We ran r2SCAN on MoB(1 0 1) (space group Pnma, orthorhombic) and found that its work function is 4.69 eV.
We ran r2SCAN on Hf2S(10-10) (space group P63/mmc, hexagonal) (terminated by half a layer of S over Hf) and found that its work function is 4.17 eV.
We ran r2SCAN on the (130) surface of Ta3NiB3 (space group Cmcm) (no spin) and found that its work function is 4.53 eV.
We ran r2SCAN on Sn3Ni4Sb(0 1 1) (space group Pmm2, orthorhombic) (terminated by Sn over 2 Ni, Sn and Sn) and found that its work function is 4.53 eV.
When Au2Mg3Tm(10-12) (space group P-62m, hexagonal) is calculated with r2SCAN, the work function is 3.28 eV.
When V4GaCu3O14(0 1 -1) (space group P1, triclinic) (terminated by 3 O over Cu, O and Ga) is calculated with r2SCAN+U, the work function is 5.69 eV.
We ran r2SCAN on the (100) surface of TiGeSb (space group P4/nmm) (ending in TiGeSb over TiGeSb) and found that its work function is 4.34 eV.
When IrRh3Ge4(0 1 1) (space group Pm, monoclinic) (terminated by 2 Ge over RhIr) is calculated with r2SCAN, the work function is 4.63 eV.
We ran r2SCAN on UAs2(1 0 0) (space group P4/nmm, tetragonal) (terminated by UAs2 over UAs2) and found that its work function is 4.15 eV.
When the (010) surface of LaGe (space group Cmcm) is calculated with r2SCAN, the work function is 1.99 eV.
When Pt2B(11-22) (space group P-3m1, trigonal) is calculated with r2SCAN+rVV10, the work function is 5.35 eV.
When Ga3Ta5(2 1 1) (space group I4/mcm, tetragonal) is calculated with r2SCAN, the work function is 4.51 eV.
When the (0001) surface of Ir3Rh (space group P63/mmc) (4.4 Å film) is calculated with PBEsol, the work function is 5.42 eV.
We ran r2SCAN on Zn10LaSr(0 1 0) (space group Pmmm, orthorhombic) (terminated by half a layer of Zn over LaZn3) and found that its work function is 3.88 eV.
When AlZr3C2 MAX phase(10-10) (terminated by ZrC over ZrC) is calculated with r2SCAN, the work function is 3.92 eV.
When the (101) surface of MgZr2Au3 (space group P4/mmm) (11.9 Å film) is calculated with PBEsol, the work function is 4.03 eV.
We ran r2SCAN on RuZr3O(0 2 1) (space group Cmcm, orthorhombic) (terminated by half a layer of Zr over O) and found that its work function is 3.61 eV.
When AlFeMnV(1 1 0) (space group F-43m, cubic) (thickness t = 8.0 Å) is calculated with r2SCAN (remark: doubtful), the work function is 4.66 eV.
When Heusler InZrCu2(1 1 1) (terminated by Zr over Cu) is calculated with r2SCAN, the work function is 3.19 eV.
We ran HSE12s on PbPdYb(10-10) (space group P-62m, hexagonal) (thickness t = 20.3 Å) and found that its work function is 3.30 eV.
We ran r2SCAN+SOC on AuPd2Ca3(1 1 0) (space group P4/mmm, tetragonal) (thickness t = 9.9 Å) and found that its work function is 2.95 eV.
Experiment gives Ga (Cmce) a work function of 4.16 eV (mean of literature values, surface cleanliness less certain). We ran r2SCAN on Ga(0 0 1) (space group Cmce, orthorhombic) (terminated by Ga over Ga) and found that its work function is 4.15 eV.
We ran r2SCAN on Au2Mg(0 1 0) (space group Cmcm, orthorhombic) (terminated by Mg over Au) and found that its work function is 4.03 eV.
When Sn6S5(0 2 1) (space group C2/m, monoclinic) is calculated with r2SCAN+rVV10, the work function is 3.91 eV.
When the (100) surface of Y2Ta3Ge4 (space group P21/c) is calculated with r2SCAN, the work function is 4.18 eV.
When PtNi5N2(0 1 0) (space group Cmmm, orthorhombic) is calculated with r2SCAN, the work function is 5.04 eV.
When Ni2SmB2C(1 0 1) (space group I4/mmm, tetragonal) (ISPIN = 1) is calculated with r2SCAN, the work function is 2.46 eV.
We ran r2SCAN on CrAs(0001) (space group P63/mmc, hexagonal) (terminated by half a layer of As over Cr) and found that its work function is 5.10 eV.
We ran r2SCAN on RhMn2(0 0 1) (space group Cmcm, orthorhombic) and found that its work function is 4.20 eV.
When Ag4Au4Pd(0 0 1) (space group I4/mmm, tetragonal) (thickness t = 6.0 Å) is calculated with optPBE-vdW, the work function is 4.94 eV.
We ran r2SCAN on Zn2AgPt3(1 0 3) (space group P4/mmm, tetragonal) (terminated by Pt over PtAgZn2) and found that its work function is 4.96 eV.